Simulation summary

Task: estimate the PBEsol result for InBPSb [R3m, #160].
Answer: lowest zone-centre optic mode frequency (negative when imaginary) 62.83 1/cm

Q: What does PBEsol give for the magnesium cadmium beryllium sulfide MgCdBeS3 [P3m1, #156]?
A: The lowest zone-centre optic mode frequency (negative when imaginary) is 41.24 1/cm, the relative permittivity εr (electronic contribution, averaged over directions) is 5.181, the directionally averaged lattice thermal conductivity κL at 300 K is 6.068 W m⁻¹ K⁻¹, the basal-plane (⊥ c) lattice thermal conductivity at T = 300 K is 7.344 W m⁻¹ K⁻¹, the lattice thermal conductivity in the c direction at 300 K is 3.515 W m⁻¹ K⁻¹ and the directionally averaged lattice thermal conductivity at 300 K without isotope scattering is 6.227 W m⁻¹ K⁻¹.

Task: estimate the PET-OMat-S (machine-learned potential) result for the strontium hafnium tin oxide Sr2HfSnO6 [Fm-3m, #225].
Answer: lowest zone-centre optic mode frequency (negative when imaginary) -154.5 1/cm

Task: estimate the LDA result for anatase titanium dioxide [I4_1/amd, #141].
Answer: lowest zone-centre optic mode frequency (negative when imaginary) 156.1 1/cm

Task: estimate the PBEsol result for B1 yttrium monosulfide (under uniaxial strain of +1% in the [110] direction).
Answer: lowest zone-centre optic mode frequency (negative when imaginary) 295.8 1/cm, λ 0.612 and mean free path of electrons at 300 K 5.079 nm

Task: estimate the EAM (force field) result for alpha-Zr [P63/mmc] (at 1.5 GPa).
Answer: lowest zone-centre optic mode frequency (negative when imaginary) 83.82 1/cm

Task: estimate the GFN1-xTB (tight binding) result for GeSn9 [R3m].
Answer: lowest zone-centre optic mode frequency (negative when imaginary) 22.91 1/cm

Q: What does PET-MAD-S 1.6+D3(BJ) (machine-learned potential) give for wurtzite silicon carbide (pressure: 6 GPa)?
A: The lowest zone-centre optic mode frequency (negative when imaginary) is 261.0 1/cm, the directionally averaged lattice thermal conductivity κL at 300 K is 610.6 W m⁻¹ K⁻¹, the basal-plane (⊥ c) lattice thermal conductivity at T = 300 K is 648.0 W m⁻¹ K⁻¹, the lattice thermal conductivity in the c direction at 300 K is 536.0 W m⁻¹ K⁻¹ and the directionally averaged lattice thermal conductivity at 300 K without isotope scattering is 683.7 W m⁻¹ K⁻¹.
When SiC (4H, P63mc) at ambient pressure is measured, the thermal conductivity is 345 W/(m K) (single crystal, along c, 300 K, semi-insulating). When SiC (hexagonal α, P63mc) at ambient pressure is measured, the thermal conductivity is 490 W/(m K) (single crystal, in the basal plane, 298 K). When SiC (phase not stated) at ambient pressure is measured, the thermal conductivity is 4.9 W/(cm K), or 490 W/(m K) (300 K).

Q: What does r²SCAN give for CaAl2Ga2 intermetallic [P-3m1, #164]?
A: The lowest zone-centre optic mode frequency (negative when imaginary) is 106.8 1/cm.

Q: What does MACE-MPA-0 (machine-learned potential) give for the hafnium zirconium vanadium nitride HfZrV2N4 [P4/mmm, #123]?
A: The lowest zone-centre optic mode frequency (negative when imaginary) is 85.59 1/cm.

Q: What does PBEsol give for the cadmium zinc antimonide CdZn2Sb2 [P-3m1, #164]?
A: The lowest zone-centre optic mode frequency (negative when imaginary) is 47.84 1/cm.

Task: estimate the PET-OMAD-S (machine-learned potential) result for delafossite LaCuO2 [R-3m].
Answer: lowest zone-centre optic mode frequency (negative when imaginary) 100.9 1/cm

Task: estimate the r²SCAN result for the tantalum silicide TaSi [Cmmm, #65].
Answer: lowest zone-centre optic mode frequency (negative when imaginary) -96.22 1/cm

Q: What does PET-OMAD-S (machine-learned potential) give for NbW3 intermetallic [Pm-3m, #221]?
A: The lowest zone-centre optic mode frequency (negative when imaginary) is 80.67 1/cm.

Q: What does LDA give for NiAs-type nickel(II) telluride [P6_3/mmc, #194] (-1.5% biaxial strain parallel to (0001), zero out-of-plane strain)?
A: The lowest zone-centre optic mode frequency (negative when imaginary) is 119.1 1/cm.

Q: What does MACE-MPA-0 (machine-learned potential) give for the titanium niobium carbide TiNbC [R3m, #160]?
A: The lowest zone-centre optic mode frequency (negative when imaginary) is 182.0 1/cm.